With r2SCAN+U, we obtain for CrPa(PO₄)₂ (space group C2/m) a magnetic moment at the Cr site of 3.18 μB and a magnetic moment at the Pa site of 0.82 μB.
With r2SCAN, we obtain for GdYV2O8 (space group I-4m2) a magnetic moment at the Gd site of 6.87 μB.
With r2SCAN+U, we obtain for Ba2Mn2TiSi2O9(PO4) (space group P-1) a magnetic moment at the Ti site of 0.04 μB.
With r2SCAN+U, we obtain for Na₂Mn₂RhO₆ (space group C2/m) a magnetic moment at the Mn site of 3.17 μB and a magnetic moment at the Rh site of -0.08 μB.